Q: What does r²SCAN give for La5AgAl2 (I4/mcm)?
A: The energy above hull (E_hull) is 65 meV atom⁻¹, the cohesive energy of the solid is 3.96 eV atom⁻¹ and the ρ is 5.68 g/cm^3.

Task: estimate the r²SCAN result for YTcO4Br (#12).
Answer: energy above hull (E_hull) 27 meV atom⁻¹, cohesive energy of the solid 5.51 eV atom⁻¹ and ρ 4.48 g/cm^3

Q: What does r²SCAN+U+rVV10 give for TlMgMnCl5 (#15)?
A: The energy above hull (E_hull) is 62 meV atom⁻¹, the ρ is 3.66 g/cm^3 and the ΔEf with SOC is -1.648 eV atom⁻¹.

Task: estimate the r²SCAN result for Rb2Si3B2O10 (Fdd2).
Answer: energy above hull (E_hull) 0.0 meV atom⁻¹, cohesive energy of the solid 6.12 eV atom⁻¹ and ρ 3.28 g/cm^3

Q: What does r²SCAN+U give for Ra2MoF8 (#12)?
A: The energy above hull (E_hull) is 40 meV atom⁻¹, the ρ is 5.38 g/cm^3 and the ΔEf with SOC is -3.503 eV atom⁻¹.

Q: What does r²SCAN give for BaAlBO4 (#8)?
A: The energy above hull (E_hull) is 26 meV atom⁻¹, the cohesive energy of the solid is 6.40 eV atom⁻¹ and the ρ is 4.19 g/cm^3.

Q: What does r²SCAN give for LiCuNp2O2Se2 (#115)?
A: The energy above hull (E_hull) is 70 meV atom⁻¹, the cohesive energy of the solid is 5.31 eV atom⁻¹, the ρ is 8.82 g/cm^3 and the ΔEf with SOC is -2.182 eV atom⁻¹.

Q: What does r²SCAN+rVV10 give for C30H30N6O4 (P-1)?
A: The energy above hull (E_hull) is 257 meV atom⁻¹, the cohesive energy of the solid is 4.95 eV atom⁻¹ and the ρ is 1.45 g/cm^3.

Q: What does r²SCAN give for CsK2NpO5 (Immm)?
A: The energy above hull (E_hull) is 0.0 meV atom⁻¹, the cohesive energy of the solid is 4.75 eV atom⁻¹, the ρ is 5.07 g/cm^3 and the ΔEf with SOC is -2.466 eV atom⁻¹.

Task: estimate the r²SCAN result for Ba2Ti7O16 (#148).
Answer: energy above hull (E_hull) 146 meV atom⁻¹, cohesive energy of the solid 6.53 eV atom⁻¹ and ρ 5.16 g/cm^3

Q: What does r²SCAN+rVV10 give for BiC3N3H6S6 (#2)?
A: The energy above hull (E_hull) is 88 meV atom⁻¹, the cohesive energy of the solid is 3.97 eV atom⁻¹, the ρ is 2.81 g/cm^3 and the ΔEf with SOC is -0.134 eV atom⁻¹.

Task: estimate the r²SCAN+rVV10 result for CsRbTcI6 (#149).
Answer: energy above hull (E_hull) 140 meV atom⁻¹, cohesive energy of the solid 2.71 eV atom⁻¹, ρ 3.95 g/cm^3 and ΔEf with SOC -0.815 eV atom⁻¹

Q: What does r²SCAN+U give for Cs2AgCeI6 (#225)?
A: The energy above hull (E_hull) is 18 meV atom⁻¹ and the ρ is 4.56 g/cm^3.

When CaCN2 (R-3m) is measured, the density is 2.29 g/cm³ (trigonal, 293 K).
Task: estimate the r²SCAN result for CaCN2 (#166).
Answer: energy above hull (E_hull) 0.0 meV atom⁻¹, cohesive energy of the solid 5.84 eV atom⁻¹ and ρ 2.30 g/cm^3

Q: What does r²SCAN+U give for CaGe2VO6 (#15)?
A: The energy above hull (E_hull) is 62 meV atom⁻¹ and the ρ is 4.54 g/cm^3.

When BaAg2SiSe4 (tetragonal, I-42m) is measured, the density is 5.631 g/cm³ (calculated from X-ray cell).
Q: What does r²SCAN+rVV10 give for BaAg2SiSe4 (#23)?
A: The energy above hull (E_hull) is 0.0 meV atom⁻¹, the cohesive energy of the solid is 3.94 eV atom⁻¹ and the ρ is 5.61 g/cm^3.

Q: What does r²SCAN+rVV10 give for C17H13F5N2O2 (#2)?
A: The energy above hull (E_hull) is 311 meV atom⁻¹, the cohesive energy of the solid is 5.05 eV atom⁻¹ and the ρ is 1.71 g/cm^3.

Q: What does r²SCAN+rVV10 give for Rb4AcU3Te8 (R-3m)?
A: The energy above hull (E_hull) is 5 meV atom⁻¹, the cohesive energy of the solid is 4.20 eV atom⁻¹, the ρ is 5.96 g/cm^3 and the ΔEf with SOC is -1.336 eV atom⁻¹.

Q: What does r²SCAN give for Ba4In2O (#11)?
A: The energy above hull (E_hull) is 53 meV atom⁻¹, the cohesive energy of the solid is 3.37 eV atom⁻¹ and the ρ is 4.60 g/cm^3.

Task: estimate the r²SCAN result for LaCdAsO (P4/nmm).
Answer: energy above hull (E_hull) 0.0 meV atom⁻¹, cohesive energy of the solid 4.70 eV atom⁻¹ and ρ 6.83 g/cm^3

Task: estimate the r²SCAN+U result for MgMn2(BO3)2 (R3).
Answer: energy above hull (E_hull) 37 meV atom⁻¹ and ρ 3.80 g/cm^3

Task: estimate the r²SCAN+U+rVV10 result for K3MnIn3Br8 (#166).
Answer: energy above hull (E_hull) 61 meV atom⁻¹ and ρ 3.52 g/cm^3

Q: What does r²SCAN+rVV10 give for KBaBi (#194)?
A: The energy above hull (E_hull) is 0.0 meV atom⁻¹, the cohesive energy of the solid is 2.84 eV atom⁻¹, the ρ is 5.34 g/cm^3 and the ΔEf with SOC is -0.927 eV atom⁻¹.

Task: estimate the r²SCAN+U result for V2OF5 (#1).
Answer: energy above hull (E_hull) 0.0 meV atom⁻¹ and ρ 3.52 g/cm^3

Task: estimate the r²SCAN+rVV10 result for C14H14N8S4 (#14).
Answer: energy above hull (E_hull) 209 meV atom⁻¹, cohesive energy of the solid 4.77 eV atom⁻¹ and ρ 1.61 g/cm^3

Q: What does r²SCAN+rVV10 give for RbTbCdTe3 (#63) (remark: 4f levels left out)?
A: The energy above hull (E_hull) is 0.0 meV atom⁻¹, the ρ is 5.82 g/cm^3 and the ΔEf with SOC is -1.265 eV atom⁻¹.

Task: estimate the r²SCAN result for Na3Y2NpS6 (C2/m).
Answer: energy above hull (E_hull) 2 meV atom⁻¹, cohesive energy of the solid 4.87 eV atom⁻¹, ρ 4.04 g/cm^3 and ΔEf with SOC -2.055 eV atom⁻¹

Q: What does r²SCAN+rVV10 give for Li8NpTe6 (#148)?
A: The energy above hull (E_hull) is 43 meV atom⁻¹, the cohesive energy of the solid is 3.33 eV atom⁻¹, the ρ is 4.71 g/cm^3 and the ΔEf with SOC is -1.133 eV atom⁻¹.

Task: estimate the r²SCAN result for Zn4InGaO7 (#194).
Answer: energy above hull (E_hull) 13 meV atom⁻¹, cohesive energy of the solid 4.15 eV atom⁻¹ and ρ 6.06 g/cm^3

Task: estimate the r²SCAN+rVV10 result for YScTe3 (#11).
Answer: energy above hull (E_hull) 42 meV atom⁻¹, cohesive energy of the solid 4.73 eV atom⁻¹, ρ 5.28 g/cm^3 and ΔEf with SOC -1.512 eV atom⁻¹

Task: estimate the r²SCAN+rVV10 result for C22H24N4O8 (P-1).
Answer: energy above hull (E_hull) 158 meV atom⁻¹, cohesive energy of the solid 4.98 eV atom⁻¹ and ρ 1.54 g/cm^3

In the lab, SeS (phase not stated) shows a density of 3.29 g/cm³.
Q: What does r²SCAN+rVV10 give for SeS (#70)?
A: The energy above hull (E_hull) is 134 meV atom⁻¹, the cohesive energy of the solid is 2.75 eV atom⁻¹ and the ρ is 2.60 g/cm^3.